At the DFT-r2SCAN level, Nb8W2Mo [C2/m] shows an E_hull of 8 meV per atom, a cohesive energy per atom of 6.68 eV/atom, a N(EF) of 0.93 per eV per atom, a bare Sommerfeld coefficient of 24.1 mJ/(mol K²), a density of 10.52 g cm⁻³ and a DFT+SOC formation energy of -0.034 eV/atom.
According to DFT-r2SCAN, Co2WGa [P4/mmm] has an E_hull of 47 meV per atom, a cohesive energy per atom of 5.11 eV/atom, a N(EF) of 0.32 per eV per atom, a bare Sommerfeld coefficient of 2.96 mJ/(mol K²), a density of 12.31 g cm⁻³ and a DFT+SOC formation energy of -0.041 eV/atom.